{"compound": "ScV4C4H", "space_group": "I4/m", "method": "r2SCAN", "volume of the unit cell [Å³]": 190.2, "number of atoms in the cell": 20}
{"compound": "TlK2Rb3I6", "space_group": "C2/m", "method": "r2SCAN+rVV10", "volume of the unit cell (24 atoms) [Å³]": 1095}
{"compound": "GaNaGeO4", "space_group": "I-4", "method": "r2SCAN", "volume of the unit cell (Z = 2) [Å³]": 199.7}
{"compound": "SnNi", "space_group": "P63/mmc", "method": "OFR2", "volume of the unit cell (4 atoms) [Å³]": 67.15, "volume per atom [Å³]": 16.79}
{"compound": "Ni2LaB2C", "space_group": "I4/mmm", "method": "r2SCAN", "volume of the unit cell (12 atoms) [Å³]": 139.5}
{"compound": "ScInAl2N4", "space_group": "P2/m", "method": "PBEsol", "volume of the unit cell [Å³]": 80.54, "number of formula units Z": 1}
{"compound": "YNa5O4", "space_group": "Immm", "method": "r2SCAN+rVV10", "volume of the unit cell (20 atoms) [Å³]": 281.8}
{"compound": "SrCaF4", "space_group": "R-3m", "method": "PBE+D3(BJ)", "volume of the unit cell (hexagonal axes) [Å³]": 271.6, "number of formula units Z": 3}
{"compound": "thorite (ThSiO4)", "method": "PBEsol", "volume of the unit cell [Å³]": 320.3, "number of formula units Z": 4}
{"compound": "Ir2S7", "space_group": "Pmmn", "method": "r2SCAN+rVV10", "volume of the unit cell (18 atoms) [Å³]": 389.5}
{"compound": "ZnCuY", "space_group": "Pnma", "method": "r2SCAN", "volume of the unit cell (Z = 4) [Å³]": 222.5}
{"compound": "Eu2SiN3", "space_group": "Cmce", "method": "r2SCAN", "volume of the unit cell (Z = 8) [Å³]": 669.1}
{"compound": "Cd4SSe3", "space_group": "R-3m", "method": "HSE06", "volume of the unit cell (hexagonal axes) [Å³]": 535.0, "number of formula units Z": 3}
{"compound": "Pb2ZnO2Cl2", "space_group": "C2/m", "method": "LDA", "volume of the unit cell [Å³]": 261.8, "number of formula units Z": 2, "volume per atom [Å³]": 18.70}
{"compound": "TeSe2", "space_group": "P1", "method": "r2SCAN+rVV10", "volume of the unit cell [Å³]": 174.7, "number of atoms in the cell": 6}
{"compound": "Hf6C5N", "space_group": "C2/m", "method": "LDA", "volume of the unit cell (24 atoms) [Å³]": 284.1}
{"compound": "Cd3Ag", "space_group": "Pmmn", "method": "r2SCAN", "volume of the unit cell (Z = 2) [Å³]": 158.6}
{"compound": "LaTeF", "space_group": "C2/m", "method": "CAM-B3LYP+SOC", "volume of the unit cell (12 atoms) [Å³]": 351.7}
{"compound": "AuHfCl6", "space_group": "P-1", "method": "LDA", "volume of the unit cell [Å³]": 182.3, "number of formula units Z": 1}
{"compound": "AlGe2MoN5", "space_group": "Cmc21", "method": "r2SCAN", "volume of the unit cell (72 atoms) [Å³]": 785.5}
{"compound": "CuYBaS3", "space_group": "Cmcm", "method": "HSE06", "volume of the unit cell [Å³]": 556.3, "number of atoms in the cell": 24}
{"compound": "Pb4SSe2Te", "space_group": "P2/m", "method": "r2SCAN", "volume of the unit cell [Å³]": 241.1, "number of formula units Z": 1, "volume per atom [Å³]": 30.14}
{"compound": "NaCuZr2S5", "space_group": "C2/m", "method": "r2SCAN+rVV10", "volume of the unit cell [Å³]": 746.3, "number of formula units Z": 4}
{"compound": "PbO", "space_group": "P4/nmm", "method": "HSE06", "volume of the unit cell [Å³]": 89.32, "number of formula units Z": 2, "volume per atom [Å³]": 22.33}